First-principles data

Calculations on SnK$_2$P$_2$S$_6$ (P-3, trigonal) with r²SCAN+rVV10 yield a V/N of 24.2 Å^3/atom.

Calculations on intermetallic Nb$_4$Cu (Fmmm, orthorhombic) with DFT-r2SCAN yield a calculated energy band gap of 0.00 eV.